DFT results

Crystal	Symmetry	Method	Result
Cr8BC3	P422, no. 89	DFT-r2SCAN	cell volume (12 atoms) 107.1 Å³; volume per atom 8.922 Å³
Zr2Ni2Sn	P4_2/mnm, no. 136	PET-OMat-S (machine-learned potential)	cell volume (20 atoms) 344.6 Å³
DyRu2SiC	Cmcm, no. 63	DFT-r2SCAN	cell volume (Z = 4) 297.8 Å³
Li3Sb (trilithium antimonide)	Fm-3m, no. 225	PET-OMat-S (machine-learned potential)	cell volume 281.2 Å³; number of atoms in the cell 16
RbPuH2Br8	P-1	r2SCAN+rVV10	cell volume 358.4 Å³; number of formula units Z 1; volume per atom 29.87 Å³
PbF4	I41/amd	r2SCAN+rVV10	cell volume 257.6 Å³; number of formula units Z 4; volume per atom 12.88 Å³
FeCo2Ni5	Cmmm, no. 65	SevenNet-0 (machine-learned potential)	cell volume 174.5 Å³; number of formula units Z 2; volume per atom 10.91 Å³
Ba2SiO2S2	P21/m	DFT-r2SCAN	cell volume 309.5 Å³; number of formula units Z 2
Fe5Co4Pt2Ni3	P4mm	DFT-PBE	cell volume 168.8 Å³; number of atoms in the cell 14; volume per atom 12.05 Å³
Zr3MoPt2	P4/mmm, no. 123	DFT-r2SCAN	cell volume (Z = 1) 111.2 Å³
MgCdSSe	Pmn2_1, no. 31	SevenNet-l3i5 (machine-learned potential)	cell volume 211.2 Å³; number of formula units Z 2
In4NP2As	P3m1	MACE-MPA-0 (machine-learned potential)	cell volume 390.4 Å³; number of formula units Z 2